Calculated properties

[r²SCAN] Mn2SeO5 (C2/m): magnetic moment per formula unit = 0.00 μB
[r2SCAN+rVV10] Hg9Al2Ge4F24 (P-3): magnetic moment per formula unit = 0.00 μB
[LDA] L12 NiPt3 (remark: doubtful; other calculations of this phase find no net moment): magnetic moment per formula unit = 0.77 μB
[PBE+U] rhombohedral Cr3NiNa2O8 (#166) (remark: another spin order may be lower): magnetic moment per formula unit = 7.99 μB
[HSE06] orthorhombic SnTi7Pb8O32 (#42): magnetic moment per formula unit = 0.00 μB
[r2SCAN+U] triclinic Cu8Sr16O23 (#2): magnetic moment per formula unit = 0.00 μB
[r²SCAN] tetragonal Pt4Ni (#87): magnetic moment per formula unit = 2.5 μB
[r2SCAN+rVV10] rhombohedral HfMg2N2 (#166): magnetic moment per formula unit = 0.00 μB
[r2SCANh] tetragonal SnZn3Cd4Mg8S16 (#119): magnetic moment per formula unit = 0.00 μB
[r²SCAN] rhombohedral Al17P18H3 (#160): magnetic moment per formula unit = 0.00 μB
[r2SCAN+rVV10] rhombohedral PtZnS2 (#148): magnetic moment per formula unit = 0.00 μB
[r2SCAN+D4] cubic Zn3LiSb5 (#215): magnetic moment per formula unit = 0.00 μB